At the HSEsol level, a film with its surfaces parallel to the (001) planes of CaMgF4 (~8 Å thick, indexed on the ordered crystal's axes, outermost F replaced by H) shows a conduction band minimum below the vacuum level of 0.73 eV.

According to r2SCAN meta-GGA, a wurtzite beryllium oxide(10-10) slab (BeO termination above BeO, from the bulk band edges) has a conduction band minimum below the vacuum level of -0.95 eV. In the lab, BeO (P63mc) shows a surface electron affinity of 1.5 eV.

At the HSE06 hybrid DFT level, a Sr2GeF8(010) slab (C2/m) (2 F termination above Sr2GeF4, from the bulk band edges) shows a conduction band minimum below the vacuum level of 1.75 eV.

According to rMS-RPBEl, a Rb2KAs(0001) slab (P63/mmc) (10.7 Å thin film) has a conduction band minimum below the vacuum level of 1.34 eV.

According to r2SCAN meta-GGA, a Cu2InO4(211) slab (I41/a) (Cu termination above O, from the bulk band edges) has a conduction band minimum below the vacuum level of 5.40 eV.

At the HSE06 hybrid DFT level, a film with its surfaces parallel to the (100) planes of CsCdAs (~9 Å thick, indexed on the ordered crystal's axes, outermost As replaced by Bi) shows a conduction band minimum below the vacuum level of 2.40 eV.

At the r²SCAN+rVV10 level, the (100) surface of zinc-blende GaSb (F-43m) (ending in half a plane of Ga over Sb, from the bulk band edges) shows a conduction band minimum below the vacuum level of 3.92 eV. In experiments on GaSb (zincblende, F-43m), the surface electron affinity is 4.03 eV (298 K).

At the HSE06 hybrid DFT level, an α-aluminum fluoride(0001) slab (R-3c) (a half layer of F termination above Al, from the bulk band edges) shows a conduction band minimum below the vacuum level of 3.84 eV.

According to HSE12, a Ca2CrNbO6(010) slab (P21/c) (8.2 Å thin film) (remark: not the ground state) has a conduction band minimum below the vacuum level of 2.81 eV.

According to r2SCAN meta-GGA, the (21-30) surface of 6H-ZnS (P63mc) (ending in ZnS over ZnS, from the bulk band edges) has a conduction band minimum below the vacuum level of 3.73 eV. When ZnS (phase not stated) is measured, the surface electron affinity is 3.9 eV (300 K).

At the r2SCAN meta-GGA level, a MgCuAs(101) slab (P4/nmm) (Mg termination above Cu, from the bulk band edges) shows a conduction band minimum below the vacuum level of 2.70 eV.

According to r2SCAN meta-GGA, the (111) facet of SrS (strontium sulfide) (Pm-3m) (a half layer of S termination above Sr, from the bulk band edges) has a conduction band minimum below the vacuum level of 2.30 eV.